monoclinic Ta2O3(TeO3)2 [P2_1/c], Tb atom occupying a Te lattice site (TbTe), crystallographic site 4e, x/a = 0.46, y/b = 0.06, z/c = 0.83
functional: hybrid DFT (HSE06)
remark: 4f levels left out
(3+/2+) triple donor level above the valence band: 0.98 eV
(3+/2+) triple donor level below the conduction band: 3.69 eV

orthorhombic Ca2Al2Sn2O9 [Pbcn], N atom occupying an O lattice site (NO), Wyckoff 4c, x = 0, y = 0.47, z = 0.25
functional: hybrid DFT (HSE06)
(+/0) donor level above the valence band: 1.30 eV
donor ionization energy (+/0): 3.54 eV
acceptor ionization energy (0/-): 2.87 eV
(0/-) acceptor level below the conduction band: 1.97 eV

AgIn3P2Se2 [P-4m2], F on Se's site
functional: hybrid DFT (HSE06)
(+/0) donor level above the valence band: 0.93 eV
donor ionization energy (+/0): 0.01 eV

tetragonal ordered AlSb0.5As0.5 [I-42d], O atom occupying a Sb lattice site (OSb)
functional: hybrid DFT (HSE06)
remark: further charges may be stable
(+/-) transition level above the valence band: 1.02 eV
(+/-) transition level below the conduction band: 0.81 eV